According to PBE+U, FeAgPO4 (P2_1/c, monoclinic) has a magnetic moment of 0.00 μB/formula unit.
According to r2SCAN+rVV10, SrBi2Nb2O9 (Cmc21) has a total spin moment of 0.00 μB/formula unit.